PET-OMat-S (machine-learned potential) gives MgRePd$_{6}$ [I4mm] a unit-cell volume (Z = 2) of 245.2 Å³ and a volume per atom of 15.33 Å³.

HSE06 gives PdP$_{2}$S$_{6}$ [Pmna] a unit-cell volume of 417.6 Å³ and a number of atoms in the cell of 18.